1. orthorhombic ZnBaOS in Cmcm: r²SCAN unit cell volume (Z = 4) 312.6 Å³
2. orthorhombic ZrO₂ in Pnma: r²SCAN unit cell volume 172.7 Å³, number of atoms in the cell 12
3. SbB3N4 in P-43m: r²SCAN unit cell volume (Z = 1) 67.57 Å³, volume per atom 8.446 Å³
4. orthorhombic Ga₂Au₂Se₃S in Fmm2: PET-MAD-S 1.6 (machine-learned potential) unit cell volume 1035 Å³, number of formula units Z 4
5. tetragonal Al₄Ni₂RuMn in P4/mmm: MACE-MPA-0 (machine-learned potential) unit cell volume 101.6 Å³, number of atoms in the cell 8
6. orthorhombic Al₄CuW in Cmme: EAM (force field) (remark: doubtful: it relaxed to a cell whose proportions differ from the given one's by over 8%) unit cell volume 430.3 Å³, number of atoms in the cell 24
7. monoclinic TiSiN₂O in Cc: PBEsol unit cell volume (Z = 4) 282.0 Å³
8. cubic Cu₂₂NiLi₄ in F4̄3m: r²SCAN unit cell volume (108 atoms) 1241 Å³
9. (C2N2)(Cl2) in Immm: r²SCAN+D4 unit cell volume 272.4 Å³, number of atoms in the cell 12
10. KNaAu2 in P4/mmm: PET-OMAD-S (machine-learned potential) unit cell volume 100.1 Å³, number of formula units Z 1, volume per atom 25.03 Å³
11. monoclinic W₂HgSmO₈ in P2₁/c: r²SCAN+rVV10 unit cell volume 753.1 Å³, number of formula units Z 4
12. B2 AuLu in Pm3̄m: r²SCAN unit cell volume (Z = 1) 43.16 Å³, volume per atom 21.58 Å³